DFT results

ZrVO2Cl2 (Pmm2); r2SCAN+U+rVV10 shifted to the HSE06 gap; calculated absorption edge offset above Eg 0.06 eV; direct absorption edge (α = 10 μm⁻¹) 2.59 eV; optical absorption coefficient for vertical transitions at a wavelength of 589 nm 0.00 per μm; photovoltaic efficiency limit of a 0.5 μm film from direct optical transitions 18.0 %
CaGe2LaNi4 (P-6m2); r²SCAN; electric field gradient (EFG) Vzz at calcium nuclei -3.13 ×10²¹ V/m²; asymmetry parameter of the electric field gradient at Ca 0.00; magnitude of the Ca quadrupole coupling constant 3.09 MHz; highest-frequency Ca NQR line 0.661 MHz; electric field gradient (EFG) Vzz at lanthanum nuclei -16.1 ×10²¹ V/m²; asymmetry parameter of the electric field gradient at La 0.00
BaMoO4 (barium molybdate(VI)) (C2/m); r²SCAN; convex hull distance ΔE_hull 65 meV/atom; cohesive energy 5.87 eV atom⁻¹; calculated density 4.39 g/cm^3; vs expt.: BaMoO4 (scheelite, I41/a): density = 4.975 g/cm³
AuCu2Pt (P4/mmm); r²SCAN; electric field gradient (EFG) Vzz at copper nuclei 1.46 ×10²¹ V/m²; asymmetry parameter of the electric field gradient at Cu 0.44; magnitude of the Cu quadrupole coupling constant 7.78 MHz; highest-frequency Cu NQR line 4.01 MHz
Al4O8Ti (C2/m); r²SCAN; C44 86.7 GPa; C55 93.8 GPa; C66 130 GPa; C15 -28.8 GPa; C25 -20.2 GPa; C35 -22.0 GPa
CaBiO3 (P21/c), electrons; r2SCAN with spin–orbit coupling (remark: The undoped crystal's own electrons and holes change the coefficient by 10 μV/K or more up to 10¹⁸ per cm³ at 900 K, and the second set's often at heavier doping and lower temperature too. Those values hang on the gap, and on giving electrons and holes the same relaxation time. r2SCAN usually makes a gap too narrow. HSE06 gives these bands a gap of 1.44 eV); maximum S²σ/τ at 300 K for abs(S) ≥ 100 μV/K 5.2 ×10¹⁰ W/(m K² s); maximum S²σ/τ at 600 K for abs(S) ≥ 100 μV/K 26 ×10¹⁰ W/(m K² s)
melt-quenched amorphous Si0.77Sr0.23O1.77; r2SCAN+rVV10 (remark: a learned potential made the glass; the cells have voids); harmonic heat capacity at 500 K 0.796 kJ/(kg K); harmonic heat capacity at 600 K 0.843 kJ/(kg K)
CuMg5O6 (C2/m); r²SCAN; 3d-projected electron count per Cu site in the occupied bands 9.3; VBM-referenced center of mass of the occupied Cu 3d partial DOS -2.40 eV; 2p-projected electron count per O site in the occupied bands 5.5; VBM-referenced center of mass of the occupied O 2p partial DOS -3.30 eV
ClHg2Sb3 (C2/c); r2SCAN+rVV10; formation energy from the elements -0.23 eV atom⁻¹
Ba2O8Sn3 (C2/m), O_i, in the growth that favours it most; r2SCAN with HSE06 band edges; formation energy at the VBM for charge state +2 1.30 eV; formation energy at the VBM for charge state +1 0.81 eV; formation energy at the VBM for charge state 0 1.91 eV; formation energy at the VBM for charge state -1 5.58 eV; formation energy at the VBM for charge state -2 8.48 eV
CaPtPb (Pnma); r²SCAN; average Bader volume of Ca 14.1 Å^3; average Bader volume of Pt 30.3 Å^3; average Bader volume of Pb 26.3 Å^3
Nb3O5W (Amm2); r²SCAN; formation energy from the elements -2.13 eV atom⁻¹
CoMn2Pt8 (C2/m); r²SCAN; magnitude of the Co quadrupole coupling constant 43.1 MHz; highest-frequency Co NQR line 9.15 MHz
O6PdRhSr2 (C2/m); r²SCAN; bandgap pressure coefficient αP 9.1 meV/GPa; calculated band-gap deformation potential dE_g/d ln V -1.47 eV; calculated dE_g^dir/d ln V 0.37 eV; d(log moment)/d(log volume) 2.02; incompressibility K 161 GPa
Y2RhPd3Ga4 (P-4m2); r²SCAN; DOS(EF) 0.57 per eV per atom
Cl8NaRbTl2 (I-4); r2SCAN+rVV10; electron effective mass in the ab plane 0.59 m_e; effective mass of electrons along the crystallographic c axis 0.79 m_e
1T-rhodium ditelluride (P-3m1); r2SCAN+rVV10; R(450 nm) 56 %; R(550 nm) 55 %; R(633 nm) 55 %; R(650 nm) 55 %
4H-carborundum, Cl_C–Ti_Si; HSE06; charge-state transition level (+3/+2) referenced to the VBM 1.59 eV; charge-state transition level (+3/+2) under the CBM 1.55 eV; charge-state transition level (+2/+1) referenced to the VBM 2.22 eV; charge-state transition level (+2/+1) under the CBM 0.92 eV; charge-state transition level (+1/0) referenced to the VBM 2.67 eV; charge-state transition level (+1/0) under the CBM 0.47 eV
Fe2Ge2Nd (I4/mmm); r²SCAN; Curie temperature excluding 4f moments 883 K; mean-field ordering temperature excluding 4f moments 1420 K; Weiss constant θ without 4f-electron moments 1420 K; bandwidth of the spin-wave dispersion 592 meV
Ba2O6TiZr (Fm-3m), v_O; DD-RSH-CAM (remark: further charges may be stable); charge-state transition level (+2/+1) referenced to the VBM 4.17 eV; charge-state transition level (+2/+1) under the CBM 0.71 eV; charge-state transition level (+1/0) referenced to the VBM 4.45 eV; charge-state transition level (+1/0) under the CBM 0.44 eV
1L-MoTe2 with an a-Zr0.8Hf0.2O2 overlayer; r2SCAN with hybrid band edges (remark: a learned potential made the glass; this method failed its lab check); electron tunneling barrier 1.319 eV; hole tunneling barrier 2.832 eV
Ba2InOSb (P21/m); r2SCAN+rVV10; C11 59.1 GPa; C12 18.4 GPa; C13 19.9 GPa; C22 76.2 GPa; C23 35.7 GPa; C33 51.5 GPa
AgPd5Pt4 (P4/mmm); r²SCAN; d(log moment)/d(log volume) 8.18; incompressibility K 199 GPa
Ge3Si2 (R-3m); SCAN; calculated Eg 0.55 eV; vs expt.: Si0.4Ge0.6 (alloy, amorphous): optical gap = 1.53 eV (film, hydrogenated (about 10 at.% H), E04 gap (absorption 10^4 cm-1), photothermal deflection spectroscopy)
GeSe2 (germanium(IV) selenide) (P42/nmc); r2SCAN+rVV10; calculated density 4.99 g/cm^3; cohesive energy 3.43 eV atom⁻¹; vs expt.: GeSe2 (amorphous): density = 4.16 g/cm³ (293 K); GeSe2 (phase not stated): cohesive energy = 3.14 eV per atom (heats of formation)
MnNa5O4 (Pmn21), at 300 K; r2SCAN+U; Λ_median of heat-carrying phonons 24 nm; median vg of heat-carrying phonons 3.1 km/s; median τph (heat carriers) 5.8 ps
RhCo3 (P4/mmm), (110) surface, 5.4 Å film; PBEsol; electronic density of states near the Fermi level (within about 0.2 eV) 1.581 states/eV per atom; spin polarisation in the vicinity of the Fermi level -57.07 %; maximum local spin moment 1.907 μB
La2O6SnSr (R3), on the lattice of CaLa2SnO6; PBEsol; wavenumber of the lowest-lying optical phonon at the Brillouin zone centre (negative if imaginary) 109.3 cm^-1; mean high-frequency relative permittivity 4.457; zero-frequency electronic refractive index (directional average) 2.111; optical anisotropy Δn (ne − no) -0.075
BaF7MgNi (P21/c); r2SCAN+U shifted to the HSE06 gap; long-wavelength limit of the optical refractive index n∞ 1.59; electronic dielectric constant 2.52; refractive index at 589 nm 1.62; optical anisotropy Δn in the long-wavelength limit 0.083; birefringence at 589 nm 0.095; Abbe number 27
F2Na4SrTe2 (P4/mmm), at 2 GPa; r2SCAN+D3(BJ); volume per atom 25.6 Å3/atom
CuCNSe (R3m); EV93; mean high-frequency relative permittivity 4.660; zero-frequency electronic refractive index (directional average) 2.159; optical anisotropy Δn (ne − no) 0.502
BaMnCoP2 (I-4m2); r²SCAN; magnetization 0.24 T; spin polarisation at the Fermi level 65 %